Compound; Space group; Method; Remark; Result
TlTaS3; Pnma, #62; PET-OMat-S (machine-learned potential); -; "volume of the unit cell 492.4 Å³; number of formula units Z 4; volume per atom 24.62 Å³"
LiIO3 (lithium iodate); P63, #173; PBEsol; -; "cell volume V (10 atoms) 128.0 Å³; volume per atom 12.80 Å³"
Ti8Ir2AgAu; I4/mmm, #139; MACE-MPA-0 (machine-learned potential); -; "cell volume V 390.0 Å³; number of atoms in the cell 24"
InAlGaAs2Sb; P1; r²SCAN+rVV10; -; "cell volume 315.6 Å³; number of formula units Z 2; volume per atom 26.30 Å³"
BaSr3Mg2Sb4; Cm; HSE06; -; "unit-cell volume (20 atoms) 709.3 Å³; volume per atom 35.46 Å³"
Cu2GaAlTe4; I-42m; r²SCAN; -; "unit cell volume 437.6 Å³; number of formula units Z 2"
NaFe3Al9; C2/m, #12; r²SCAN; -; "cell volume 393.4 Å³; number of atoms in the cell 26"
Mg2FeCu3; R-3m, #166; r²SCAN; not the ground state; unit cell volume (hexagonal axes, 18 atoms) 259.0 Å³